DFT results

- ScNb3O6 (space group P63/mcm): r2SCAN meta-GGA bulk elastic modulus 177 GPa
- La2GeB2O8 (space group Pbcn): r2SCAN meta-GGA bulk elastic modulus 133 GPa
- MoNiSn (space group P63/mmc): GGA-PBEsol bulk elastic modulus 197 GPa
- intermetallic ZrBe₂ (space group P6/mmm): r2SCAN meta-GGA bulk elastic modulus 123 GPa
- intermetallic CsLi₂Bi (space group Pmmn): SevenNet-0 (machine-learned potential) bulk elastic modulus 12 GPa
- ordered Mg₀.₅Hg₀.₂₅Zn₀.₂₅S (space group I-42m): GGA-PBEsol bulk elastic modulus 63 GPa
- intermetallic Sc₃CoPt₂ (space group P4/mmm): SevenNet-0 (machine-learned potential) bulk elastic modulus 121 GPa
- intermetallic Y₂Cu₆Zn (space group P-3m1): r2SCAN meta-GGA bulk elastic modulus 103 GPa
- intermetallic Pt₃Cd (space group Pm-3m): r2SCAN meta-GGA bulk elastic modulus 211 GPa
- intermetallic Rh₇Pt₂ (space group P-31m): r2SCAN meta-GGA bulk elastic modulus 281 GPa
- intermetallic CaMgPtGa (space group Cmc2₁): r2SCAN meta-GGA bulk elastic modulus 60 GPa
- intermetallic Sr₂Ca₄La (space group P3m1): r2SCAN meta-GGA bulk elastic modulus 17 GPa
- lanthanum palladium zinc silicide (La₂Pd₃ZnSi₄) (space group P-4m2): r2SCAN meta-GGA bulk elastic modulus 121 GPa
- AgFeCO₆Se (space group R3): r²SCAN+U+rVV10 bulk elastic modulus 93 GPa
- intermetallic La₂Pd₅Pt₃Al₆ (space group Pm): SevenNet-0 (machine-learned potential) bulk elastic modulus 101 GPa
- lithium gallium telluride (LiGaTe₂) (space group P-4m2): GGA-PBEsol bulk elastic modulus 32 GPa